{"compound": "triclinic CuZn3InS5", "space_group": "No. 1", "system": "Zn_Cu, site 1a at 0.5 0.87 0.4, in the growth that favours it most", "method": "r²SCAN with HSE06 band edges", "remark": "further charges may be stable", "formation energy with Fermi level in mid gap [eV]": 0.07}
{"compound": "orthorhombic Mg2RuIrSn4", "space_group": "No. 38", "method": "DFT (r2SCAN)", "colour CIELAB (L*)": 75, "colour CIELAB (a*)": 0.00, "colour CIELAB (b*)": 1, "colour CIELAB (C*)": 1}
{"compound": "rhombohedral Y8SiTe3S3", "space_group": "No. 166", "method": "r²SCAN+rVV10", "plasma frequency [eV]": 2.22, "rms Fermi velocity [×10⁵ m/s]": 3.58, "resistivity times mean free path [×10⁻¹⁶ Ω m²]": 39.7, "lowest plasma frequency [eV]": 1.55, "highest plasma frequency [eV]": 2.48, "resistivity times mean free path along best axis [×10⁻¹⁶ Ω m²]": 32.3}
{"compound": "orthorhombic La3Pd4Ge4", "space_group": "No. 71", "method": "DFT (r2SCAN)", "plasma frequency [eV]": 3.38, "rms Fermi velocity [×10⁵ m/s]": 3.73, "resistivity times mean free path [×10⁻¹⁶ Ω m²]": 18.0, "lowest plasma frequency [eV]": 2.56, "highest plasma frequency [eV]": 3.99, "resistivity times mean free path along best axis [×10⁻¹⁶ Ω m²]": 12.6}